First-principles data

1. Au2Sn2Zn3 (P6_3/mmc): r²SCAN plasma frequency 5.77 eV, rms Fermi velocity 8.33 ×10⁵ m/s, resistivity times mean free path 13.2 ×10⁻¹⁶ Ω m², lowest plasma frequency 5.63 eV, highest plasma frequency 6.05 eV, resistivity times mean free path along best axis 11.4 ×10⁻¹⁶ Ω m²
2. IrSnTm (P-62m): r²SCAN plasma frequency 3.65 eV, rms Fermi velocity 4.03 ×10⁵ m/s, resistivity times mean free path 17.4 ×10⁻¹⁶ Ω m², lowest plasma frequency 2.99 eV, highest plasma frequency 4.71 eV, resistivity times mean free path along best axis 10.7 ×10⁻¹⁶ Ω m²
3. BCrFe (Fmmm): r²SCAN plasma frequency 1.88 eV, rms Fermi velocity 1.66 ×10⁵ m/s, resistivity times mean free path 25.5 ×10⁻¹⁶ Ω m², lowest plasma frequency 1.34 eV, highest plasma frequency 2.22 eV, resistivity times mean free path along best axis 18.8 ×10⁻¹⁶ Ω m²
4. Al3PdTi2 (P6_3/mmc): r²SCAN plasma frequency 2.58 eV, rms Fermi velocity 2.75 ×10⁵ m/s, resistivity times mean free path 22.6 ×10⁻¹⁶ Ω m², lowest plasma frequency 2.21 eV, highest plasma frequency 3.18 eV, resistivity times mean free path along best axis 16.1 ×10⁻¹⁶ Ω m²
5. LaTi2Co2 (I4/mmm): r²SCAN plasma frequency 3.63 eV, rms Fermi velocity 3.27 ×10⁵ m/s, resistivity times mean free path 12.9 ×10⁻¹⁶ Ω m², lowest plasma frequency 2.90 eV, highest plasma frequency 3.94 eV, resistivity times mean free path along best axis 11.4 ×10⁻¹⁶ Ω m²
6. Br3F2Tl4 (C2/m): r²SCAN+rVV10 plasma frequency 1.70 eV, rms Fermi velocity 2.70 ×10⁵ m/s, resistivity times mean free path 48.0 ×10⁻¹⁶ Ω m², lowest plasma frequency 0.63 eV, highest plasma frequency 2.48 eV, resistivity times mean free path along best axis 24.2 ×10⁻¹⁶ Ω m²
7. CSSeTa2 (P3m1): r²SCAN+rVV10 plasma frequency 3.47 eV, rms Fermi velocity 6.46 ×10⁵ m/s, resistivity times mean free path 27.7 ×10⁻¹⁶ Ω m², lowest plasma frequency 0.78 eV, highest plasma frequency 4.22 eV, resistivity times mean free path along best axis 18.8 ×10⁻¹⁶ Ω m²
8. Au3Mg2Pt3 (Pmmm): r²SCAN plasma frequency 5.18 eV, rms Fermi velocity 7.98 ×10⁵ m/s, resistivity times mean free path 15.6 ×10⁻¹⁶ Ω m², lowest plasma frequency 5.02 eV, highest plasma frequency 5.37 eV, resistivity times mean free path along best axis 14.0 ×10⁻¹⁶ Ω m²
9. Au9Mg2 (C2/m): r²SCAN plasma frequency 6.51 eV, rms Fermi velocity 10.7 ×10⁵ m/s, resistivity times mean free path 13.0 ×10⁻¹⁶ Ω m², lowest plasma frequency 6.09 eV, highest plasma frequency 6.73 eV, resistivity times mean free path along best axis 12.0 ×10⁻¹⁶ Ω m²
10. GdCd3 (P63/mmc): r²SCAN plasma frequency 3.98 eV, rms Fermi velocity 5.72 ×10⁵ m/s, resistivity times mean free path 18.8 ×10⁻¹⁶ Ω m², lowest plasma frequency 3.97 eV, highest plasma frequency 4.01 eV, resistivity times mean free path along best axis 17.9 ×10⁻¹⁶ Ω m²
11. Fe8ScZr3 (R3m): r²SCAN plasma frequency 3.34 eV, rms Fermi velocity 3.47 ×10⁵ m/s, resistivity times mean free path 16.1 ×10⁻¹⁶ Ω m², lowest plasma frequency 3.20 eV, highest plasma frequency 3.41 eV, resistivity times mean free path along best axis 15.5 ×10⁻¹⁶ Ω m²
12. Ga3V4 (I4/mmm): r²SCAN plasma frequency 1.92 eV, rms Fermi velocity 1.55 ×10⁵ m/s, resistivity times mean free path 24.7 ×10⁻¹⁶ Ω m², lowest plasma frequency 0.50 eV, highest plasma frequency 2.33 eV, resistivity times mean free path along best axis 16.9 ×10⁻¹⁶ Ω m²
13. Sc6Ir5Pt (Cmmm): r²SCAN plasma frequency 4.44 eV, rms Fermi velocity 5.87 ×10⁵ m/s, resistivity times mean free path 16.2 ×10⁻¹⁶ Ω m², lowest plasma frequency 3.04 eV, highest plasma frequency 5.05 eV, resistivity times mean free path along best axis 12.7 ×10⁻¹⁶ Ω m²
14. Ag5InLa6 (Cmmm): r²SCAN plasma frequency 3.19 eV, rms Fermi velocity 3.82 ×10⁵ m/s, resistivity times mean free path 20.1 ×10⁻¹⁶ Ω m², lowest plasma frequency 3.13 eV, highest plasma frequency 3.22 eV, resistivity times mean free path along best axis 19.8 ×10⁻¹⁶ Ω m²
15. Al5Au3Ca2 (Cmc2_1): r²SCAN plasma frequency 4.10 eV, rms Fermi velocity 6.00 ×10⁵ m/s, resistivity times mean free path 18.2 ×10⁻¹⁶ Ω m², lowest plasma frequency 2.28 eV, highest plasma frequency 5.34 eV, resistivity times mean free path along best axis 11.2 ×10⁻¹⁶ Ω m²
16. MgTi4GaC2 (P-6m2): r²SCAN plasma frequency 3.70 eV, rms Fermi velocity 4.22 ×10⁵ m/s, resistivity times mean free path 16.1 ×10⁻¹⁶ Ω m², lowest plasma frequency 1.72 eV, highest plasma frequency 4.37 eV, resistivity times mean free path along best axis 12.1 ×10⁻¹⁶ Ω m²
17. AgGa12Zn3 (C2/m): r²SCAN plasma frequency 8.01 eV, rms Fermi velocity 11.4 ×10⁵ m/s, resistivity times mean free path 9.42 ×10⁻¹⁶ Ω m², lowest plasma frequency 7.54 eV, highest plasma frequency 8.38 eV, resistivity times mean free path along best axis 8.51 ×10⁻¹⁶ Ω m²
18. InMgSn4 (P2_1/c): r²SCAN plasma frequency 6.44 eV, rms Fermi velocity 9.80 ×10⁵ m/s, resistivity times mean free path 12.4 ×10⁻¹⁶ Ω m², lowest plasma frequency 5.60 eV, highest plasma frequency 7.20 eV, resistivity times mean free path along best axis 10.2 ×10⁻¹⁶ Ω m²
19. Mg4AgSn (C2/c): r²SCAN plasma frequency 4.55 eV, rms Fermi velocity 7.18 ×10⁵ m/s, resistivity times mean free path 18.5 ×10⁻¹⁶ Ω m², lowest plasma frequency 3.80 eV, highest plasma frequency 5.26 eV, resistivity times mean free path along best axis 14.7 ×10⁻¹⁶ Ω m²
20. PdTi2W (P4/mmm): r²SCAN plasma frequency 4.61 eV, rms Fermi velocity 4.51 ×10⁵ m/s, resistivity times mean free path 11.1 ×10⁻¹⁶ Ω m², lowest plasma frequency 3.38 eV, highest plasma frequency 5.12 eV, resistivity times mean free path along best axis 9.01 ×10⁻¹⁶ Ω m²
21. SbSc5Si2 (I4/mcm): r²SCAN plasma frequency 1.97 eV, rms Fermi velocity 2.10 ×10⁵ m/s, resistivity times mean free path 29.4 ×10⁻¹⁶ Ω m², lowest plasma frequency 1.71 eV, highest plasma frequency 2.09 eV, resistivity times mean free path along best axis 26.9 ×10⁻¹⁶ Ω m²
22. YSc4Mg2 (Cmmm): r²SCAN plasma frequency 2.16 eV, rms Fermi velocity 2.38 ×10⁵ m/s, resistivity times mean free path 26.6 ×10⁻¹⁶ Ω m², lowest plasma frequency 1.36 eV, highest plasma frequency 2.70 eV, resistivity times mean free path along best axis 17.8 ×10⁻¹⁶ Ω m²
23. In3Pd4Sr2 (Cmce): r²SCAN plasma frequency 3.61 eV, rms Fermi velocity 4.89 ×10⁵ m/s, resistivity times mean free path 20.2 ×10⁻¹⁶ Ω m², lowest plasma frequency 3.40 eV, highest plasma frequency 3.95 eV, resistivity times mean free path along best axis 17.2 ×10⁻¹⁶ Ω m²
24. B20Ni21Sn (Pm-3m): r²SCAN plasma frequency 2.26 eV, rms Fermi velocity 1.86 ×10⁵ m/s, resistivity times mean free path 19.2 ×10⁻¹⁶ Ω m²
25. CaO6SbSr2 (C2/m): r²SCAN plasma frequency 0.99 eV, rms Fermi velocity 0.90 ×10⁵ m/s, resistivity times mean free path 49.2 ×10⁻¹⁶ Ω m², lowest plasma frequency 0.88 eV, highest plasma frequency 1.08 eV, resistivity times mean free path along best axis 40.2 ×10⁻¹⁶ Ω m²
26. Ir2MoRh6 (C2/m): r²SCAN plasma frequency 4.97 eV, rms Fermi velocity 3.85 ×10⁵ m/s, resistivity times mean free path 8.54 ×10⁻¹⁶ Ω m², lowest plasma frequency 4.43 eV, highest plasma frequency 5.23 eV, resistivity times mean free path along best axis 7.71 ×10⁻¹⁶ Ω m²
27. Ge3La2Ni4Pd (P-4m2): r²SCAN plasma frequency 3.87 eV, rms Fermi velocity 3.73 ×10⁵ m/s, resistivity times mean free path 13.1 ×10⁻¹⁶ Ω m², lowest plasma frequency 2.28 eV, highest plasma frequency 4.46 eV, resistivity times mean free path along best axis 9.90 ×10⁻¹⁶ Ω m²
28. Er4Sb3 (I-43d): r²SCAN+rVV10 plasma frequency 2.38 eV, rms Fermi velocity 2.53 ×10⁵ m/s, resistivity times mean free path 23.5 ×10⁻¹⁶ Ω m²
29. In5Ni2Y4 (P2/m): r²SCAN plasma frequency 3.91 eV, rms Fermi velocity 4.74 ×10⁵ m/s, resistivity times mean free path 16.7 ×10⁻¹⁶ Ω m², lowest plasma frequency 2.90 eV, highest plasma frequency 5.33 eV, resistivity times mean free path along best axis 9.39 ×10⁻¹⁶ Ω m²
30. CoScTi (P4/nmm): r²SCAN plasma frequency 3.22 eV, rms Fermi velocity 2.18 ×10⁵ m/s, resistivity times mean free path 11.5 ×10⁻¹⁶ Ω m², lowest plasma frequency 3.03 eV, highest plasma frequency 3.30 eV, resistivity times mean free path along best axis 11.4 ×10⁻¹⁶ Ω m²
31. AlHf2Rh2 (Immm): r²SCAN plasma frequency 4.27 eV, rms Fermi velocity 4.10 ×10⁵ m/s, resistivity times mean free path 13.3 ×10⁻¹⁶ Ω m², lowest plasma frequency 2.93 eV, highest plasma frequency 5.62 eV, resistivity times mean free path along best axis 8.53 ×10⁻¹⁶ Ω m²
32. CrNi2Ru (Pmmn): r²SCAN plasma frequency 2.45 eV, rms Fermi velocity 1.63 ×10⁵ m/s, resistivity times mean free path 15.3 ×10⁻¹⁶ Ω m², lowest plasma frequency 2.16 eV, highest plasma frequency 2.63 eV, resistivity times mean free path along best axis 13.6 ×10⁻¹⁶ Ω m²